Simulation summary

Crystal, Space group, Functional, Result
LaRh2Ga9, "P6/mmm, hexagonal", r2SCAN meta-GGA, permittivity at 633 nm (ε1) -3.5; permittivity at 633 nm (ε2) 40
RbCaCO3F, "P-6m2, hexagonal", DFT (PBEsol), static dielectric constant 7.9